Computed values

At the r2SCAN level, Zn4B6O13 (I-43m) shows a volume of the unit cell of 415.4 Å³ and a number of atoms in the cell of 46.
According to MS2, Ti2AlC (R3m) has a unit cell volume (hexagonal axes) of 165.9 Å³ and a number of atoms in the cell of 12.
According to LDA, BiScO3 (P3m1) has a cell volume V of 63.20 Å³, a number of formula units Z of 1 and a volume per atom of 12.64 Å³.
At the PBE+U level, double perovskite Sr2CoReO6 shows a unit-cell volume of 253.6 Å³, a number of formula units Z of 2 and a volume per atom of 12.68 Å³.
At the PBE level, tungsten mononitride (WN) (P6<sub>3</sub>/mmc, no. 194) shows a unit cell volume of 40.67 Å³ and a number of atoms in the cell of 4.
At the r2SCAN level, Ba5Sr2Au4 (C2/m) shows a unit cell volume of 873.6 Å³ and a number of formula units Z of 2.
According to r2SCAN, Ni<sub>3</sub>PtAu<sub>4</sub> (R-3m, no. 166) has a cell volume (hexagonal axes, Z = 3) of 358.9 Å³ and a volume per atom of 14.95 Å³.
According to MS2, YCd<sub>2</sub> (P6/mmm, no. 191) has a unit-cell volume of 71.21 Å³, a number of formula units Z of 1 and a volume per atom of 23.74 Å³.
According to HSE06, Sr<sub>2</sub>LuWO<sub>6</sub> (C2/m, no. 12) has a unit cell volume (20 atoms) of 271.7 Å³.
According to r2SCAN, CuAu2NiIn (P3m1) has a volume of the conventional unit cell (5 atoms) of 86.69 Å³.
At the r²SCAN+D3(BJ) level, Ti<sub>3</sub>Se<sub>5</sub>Te (P3m1, no. 156) shows a unit cell volume of 204.0 Å³, a number of formula units Z of 1 and a volume per atom of 22.67 Å³.
At the PBEsol level, Cu24Ge7Se (Imm2) shows a unit cell volume of 789.1 Å³ and a number of atoms in the cell of 64.